| Crystal | Space group | Functional | Result |
|---|---|---|---|
| YPd2Zn | Pmmn | DFT-r2SCAN | imaginary part of the dielectric constant due to interband transitions at 3 eV 11; imaginary part of the dielectric constant due to interband transitions at 5 eV 6.1 |
| Ca2NiPd3As4 | P-4m2 | DFT-r2SCAN | imaginary part of the dielectric constant due to interband transitions at 0.5 eV 97; imaginary part of the dielectric constant due to interband transitions at 0.75 eV 45; imaginary part of the dielectric constant due to interband transitions at 1 eV 32; imaginary part of the dielectric constant due to interband transitions at 1.25 eV 30; imaginary part of the dielectric constant due to interband transitions at 1.5 eV 15; imaginary part of the dielectric constant due to interband transitions at 2 eV 7.8 |
| Sc2Mg2Ag2AuTl | P-4m2 | DFT-r2SCAN | imaginary part of the dielectric constant due to interband transitions at 0.5 eV 57; imaginary part of the dielectric constant due to interband transitions at 0.75 eV 53; imaginary part of the dielectric constant due to interband transitions at 1 eV 38; imaginary part of the dielectric constant due to interband transitions at 1.25 eV 24; imaginary part of the dielectric constant due to interband transitions at 1.5 eV 16; imaginary part of the dielectric constant due to interband transitions at 2 eV 9.7 |
| Fe6ZnGe | P-6m2 | DFT-r2SCAN | imaginary part of the dielectric constant due to interband transitions at 3 eV 14; imaginary part of the dielectric constant due to interband transitions at 5 eV 6.6 |
| Ca3Mg4Ag4 | Immm | DFT-r2SCAN | imaginary part of the dielectric constant due to interband transitions at 0.5 eV 131; imaginary part of the dielectric constant due to interband transitions at 0.75 eV 71; imaginary part of the dielectric constant due to interband transitions at 1 eV 38; imaginary part of the dielectric constant due to interband transitions at 1.25 eV 24; imaginary part of the dielectric constant due to interband transitions at 1.5 eV 13; imaginary part of the dielectric constant due to interband transitions at 2 eV 6.5 |
| DyIrGe2 | Immm | DFT-r2SCAN | imaginary part of the dielectric constant due to interband transitions at 0.5 eV 47; imaginary part of the dielectric constant due to interband transitions at 0.75 eV 27; imaginary part of the dielectric constant due to interband transitions at 1 eV 24; imaginary part of the dielectric constant due to interband transitions at 1.25 eV 19; imaginary part of the dielectric constant due to interband transitions at 1.5 eV 15; imaginary part of the dielectric constant due to interband transitions at 2 eV 14 |
| Sc3NSe | Cmcm | DFT-r2SCAN | imaginary part of the dielectric constant due to interband transitions at 0.5 eV 26; imaginary part of the dielectric constant due to interband transitions at 0.75 eV 14; imaginary part of the dielectric constant due to interband transitions at 1 eV 17; imaginary part of the dielectric constant due to interband transitions at 1.25 eV 19; imaginary part of the dielectric constant due to interband transitions at 1.5 eV 17; imaginary part of the dielectric constant due to interband transitions at 2 eV 10 |
| Sc5CoIr4 | P4/mmm | DFT-r2SCAN | imaginary part of the dielectric constant due to interband transitions at 3 eV 9.2; imaginary part of the dielectric constant due to interband transitions at 5 eV 18 |
| barium rhodate | P6_3/mmc | DFT-r2SCAN | imaginary part of the dielectric constant due to interband transitions at 3 eV 2.0; imaginary part of the dielectric constant due to interband transitions at 5 eV 7.6 |
| Ca2Ir3AgGe4 | P-4m2 | DFT-r2SCAN | imaginary part of the dielectric constant due to interband transitions at 3 eV 6.2; imaginary part of the dielectric constant due to interband transitions at 5 eV 6.0 |
| CrB-type molybdenum monoboride | - | DFT-r2SCAN | imaginary part of the dielectric constant due to interband transitions at 0.5 eV 36; imaginary part of the dielectric constant due to interband transitions at 0.75 eV 33; imaginary part of the dielectric constant due to interband transitions at 1 eV 39; imaginary part of the dielectric constant due to interband transitions at 1.25 eV 37; imaginary part of the dielectric constant due to interband transitions at 1.5 eV 40; imaginary part of the dielectric constant due to interband transitions at 2 eV 18 |
| ZrRu3Al2 | P4/mmm | DFT-r2SCAN | imaginary part of the dielectric constant due to interband transitions at 0.5 eV 36; imaginary part of the dielectric constant due to interband transitions at 0.75 eV 19; imaginary part of the dielectric constant due to interband transitions at 1 eV 12; imaginary part of the dielectric constant due to interband transitions at 1.25 eV 8.3; imaginary part of the dielectric constant due to interband transitions at 1.5 eV 7.7; imaginary part of the dielectric constant due to interband transitions at 2 eV 12 |
| CaLaMg2Ag4 | R-3m | DFT-r2SCAN | imaginary part of the dielectric constant due to interband transitions at 0.5 eV 134; imaginary part of the dielectric constant due to interband transitions at 0.75 eV 57; imaginary part of the dielectric constant due to interband transitions at 1 eV 26; imaginary part of the dielectric constant due to interband transitions at 1.25 eV 19; imaginary part of the dielectric constant due to interband transitions at 1.5 eV 17; imaginary part of the dielectric constant due to interband transitions at 2 eV 9.6 |
| Ag3Ga4 | P-1 | DFT-r2SCAN | imaginary part of the dielectric constant due to interband transitions at 0.5 eV 95; imaginary part of the dielectric constant due to interband transitions at 0.75 eV 84; imaginary part of the dielectric constant due to interband transitions at 1 eV 67; imaginary part of the dielectric constant due to interband transitions at 1.25 eV 52; imaginary part of the dielectric constant due to interband transitions at 1.5 eV 35; imaginary part of the dielectric constant due to interband transitions at 2 eV 25 |
| SrCuIn | C2/m | DFT-r2SCAN | imaginary part of the dielectric constant due to interband transitions at 3 eV 8.5; imaginary part of the dielectric constant due to interband transitions at 5 eV 3.4 |
| Fe3Pd4Cu | I4/mmm | DFT-r2SCAN | imaginary part of the dielectric constant due to interband transitions at 3 eV 14; imaginary part of the dielectric constant due to interband transitions at 5 eV 5.7 |
| LaYPt2 | Amm2 | DFT-r2SCAN | imaginary part of the dielectric constant due to interband transitions at 0.5 eV 60; imaginary part of the dielectric constant due to interband transitions at 0.75 eV 38; imaginary part of the dielectric constant due to interband transitions at 1 eV 20; imaginary part of the dielectric constant due to interband transitions at 1.25 eV 13; imaginary part of the dielectric constant due to interband transitions at 1.5 eV 10; imaginary part of the dielectric constant due to interband transitions at 2 eV 11 |
| Hf2Te3 | R-3 | r2SCAN+rVV10 | imaginary part of the dielectric constant due to interband transitions at 3 eV 8.7; imaginary part of the dielectric constant due to interband transitions at 5 eV 9.3 |
| SrIn2Ga | P4/nmm | DFT-r2SCAN | imaginary part of the dielectric constant due to interband transitions at 3 eV 15; imaginary part of the dielectric constant due to interband transitions at 5 eV 3.8 |
| NbVW4 | P4/mmm | DFT-r2SCAN | imaginary part of the dielectric constant due to interband transitions at 0.5 eV 83; imaginary part of the dielectric constant due to interband transitions at 0.75 eV 45; imaginary part of the dielectric constant due to interband transitions at 1 eV 36; imaginary part of the dielectric constant due to interband transitions at 1.25 eV 34; imaginary part of the dielectric constant due to interband transitions at 1.5 eV 30; imaginary part of the dielectric constant due to interband transitions at 2 eV 23 |
| HfPd8Sb2 | Immm | DFT-r2SCAN | imaginary part of the dielectric constant due to interband transitions at 3 eV 14; imaginary part of the dielectric constant due to interband transitions at 5 eV 8.4 |
| Y2Zn5Al3 | Ibam | DFT-r2SCAN | imaginary part of the dielectric constant due to interband transitions at 0.5 eV 34; imaginary part of the dielectric constant due to interband transitions at 0.75 eV 20; imaginary part of the dielectric constant due to interband transitions at 1 eV 21; imaginary part of the dielectric constant due to interband transitions at 1.25 eV 18; imaginary part of the dielectric constant due to interband transitions at 1.5 eV 21; imaginary part of the dielectric constant due to interband transitions at 2 eV 19 |
| Sc7Au3N2 | Cmmm | DFT-r2SCAN | imaginary part of the dielectric constant due to interband transitions at 3 eV 7.5; imaginary part of the dielectric constant due to interband transitions at 5 eV 8.9 |
| LaY5S6 | C2/m | DFT-r2SCAN | imaginary part of the dielectric constant due to interband transitions at 0.5 eV 14; imaginary part of the dielectric constant due to interband transitions at 0.75 eV 4.8; imaginary part of the dielectric constant due to interband transitions at 1 eV 2.5; imaginary part of the dielectric constant due to interband transitions at 1.25 eV 1.9; imaginary part of the dielectric constant due to interband transitions at 1.5 eV 1.6; imaginary part of the dielectric constant due to interband transitions at 2 eV 1.6 |